Computed values

[r2SCAN meta-GGA] Ta2MoRh (space group P4/mmm): lightness (L*) = 82, redness (a*) = -3, yellowness (b*) = 3, C* (CIELAB color) = 5
[r2SCAN+rVV10] SrCaNi3 (space group P3m1): volume per atom = 23.3 Å^3/atom
[r2SCAN meta-GGA] RbCoUS3 (space group Cmcm): volume per atom = 25.1 Å^3/atom
[GW (G0W0 from r2SCAN)] takedaite (calcium orthoborate): calculated direct gap E_g^dir = 7.94 eV, quasiparticle renormalization factor Z at the VBM = 0.80, CBM quasiparticle weight Z = 0.86
[r2SCAN meta-GGA] Li3NpSn2S6 (space group C2/m): total magnetic moment per atom = 0.00 Bohr magnetons per atom
[r2SCAN with spin–orbit coupling] Fe4Rh3 (space group I4/mmm): spin magnetization = 1.91 T
[r2SCAN meta-GGA] Na8VAs4 (space group Fd-3m): site-resolved magnetic moment (V) = 1.24 μB, site-resolved magnetic moment (As) = -0.06 μB
[r2SCAN meta-GGA] zinc-blende GaAs (space group F-43m), (110) surface, ending in GaAs over GaAs: surface energy per unit area = 0.72 J/m²; vs expt.: surface energy = 0.86 J/m² (zinc-blende, (110) face)
[r2SCAN+rVV10] SrLa2AlN (space group P4/mmm): interband part of Im ε(ω) at a photon energy of 3 eV = 7.7, interband part of Im ε(ω) at a photon energy of 5 eV = 6.2
[r2SCAN meta-GGA] Tl3AgMg2F9 (space group C2/m): E_hull = 50 meV/atom, atomisation energy per atom = 3.93 eV atom⁻¹, density = 7.17 g/cm3, heat of formation with spin-orbit effects included = -2.525 eV atom⁻¹
[r2SCAN meta-GGA] Sr3Rh6Bi5 (space group Pmmn): total DOS at the Fermi energy calculated with SOC = 0.62 per eV per atom
[r2SCAN+D3(BJ)] CdI2-type vanadium(II) bromide (remark: not the ground state): total magnetic moment per atom = 1.00 Bohr magnetons per atom